Computed values

Within PET-MAD-S 1.6 (machine-learned potential), Rh₂TaW₃ (Fmm2) is found to have a lowest optical phonon at the zone centre (negative if imaginary) of 87.58 cm⁻¹.
Sc₂Te (I4/mmm) (+1.5% biaxial strain in the (001) plane) was studied in PET-OMat-S (machine-learned potential), where its lowest optical phonon at the zone centre (negative if imaginary) equals 81.99 cm⁻¹.
GePdS₄ (P2/m) (at 2 GPa) was studied in vdW-DF-C09, where its lowest optical phonon at the zone centre (negative if imaginary) equals 117.5 cm⁻¹.
C₂Nb₂V (R3̄m) was studied in MACE-MPA-0 (machine-learned potential), where its lowest optical phonon at the zone centre (negative if imaginary) equals 127.1 cm⁻¹.